ilmenite-type magnesium metastannate by PET-OMAD-S (machine-learned potential) => unit cell volume (hexagonal axes, Z = 6) 340.3 Å³, volume per atom 11.34 Å³
InTa(CN2)F4 (space group I-4m2, No. 119) by HSE06 => unit cell volume 431.6 Å³, number of formula units Z 2